Computed values

Formula	Symmetry	System	lab value	Method	Result
tetragonal MgIn2GeN4	I-42m	-	-	revTPSS	calculated direct band gap 0.743 eV
cubic Mg2Si	Fm-3m	under biaxial strain of +2% in the (111) plane	unstrained Mg2Si (Fm-3m): smallest direct gap = 2.17 eV	r2SCAN0	calculated direct band gap 3.225 eV; energy relative to the unstrained structure 7.030 meV/atom; avg. in-plane stress (+ = tension) 2.700 GPa
monoclinic C4H5N2O3P	P2_1/c	under 3 GPa pressure	-	HSE06+D3(BJ)	calculated direct band gap 3.862 eV
orthorhombic C4H4I2ZnN2	Imma	-	-	sX-LDA	calculated direct band gap 2.586 eV; hole eff. mass (directional harmonic avg.) 0.699 m_0
hafnon (HfSiO4)	-	under biaxial strain of +1% in the (001) plane	-	HSE06 hybrid DFT	calculated direct band gap 7.438 eV
monoclinic C8H18N2Te4	C2/m	under biaxial strain of -0.75% in the (100) plane	-	HSE06+D3(BJ)	calculated direct band gap 1.772 eV; hole eff. mass (directional harmonic avg.) 0.977 m_0
orthorhombic Ca2BiInS5	Cmc2_1	-	-	optB88-vdW	calculated direct band gap 1.839 eV
Cs2Na2Mg4SbAs3	I4mm	-3.6% biaxial strain in the (001) plane	-	r2SCAN meta-GGA	calculated direct band gap 1.300 eV